[PBEsol] cesium rubidium iridium sulfide Cs2RbIr3S6 in Cm: formation energy from the elements = -0.74 eV/atom
[HSE06] Tb2Cu(SO4)2(OH)4 in P2_1/c (remark: 4f moments left out): largest unsigned sphere-projected magnetic moment among copper sites = 0.75 Bohr magnetons
[r2SCAN] Rh-Pt-In compound Rh5Pt6In in Cmmm: abs(m_spin) on Pt (SOC) = 0.21 Bohr magnetons, spin contribution to the total magnetic moment with SOC = 3.62 μB per formula unit
[HSE06] Sc2SbP in P63/mmc: formation energy from the elements = -1.40 eV/atom